VTi2Ge6 [C222]
functional: PBEsol
unit cell volume: 270.5 Å³
number of atoms in the cell: 18